Simulation summary

According to r2SCAN, Sc<sub>2</sub>RuNi (space group P4/mmm, no. 123) (at 20 GPa) (remark: doubtful) has an electronic DOS in a window of about ±0.2 eV centered on the Fermi energy of 0.366 states/eV per atom and a Fermi-surface average of v<sub>F</sub> of 4.401 10⁵ m/s.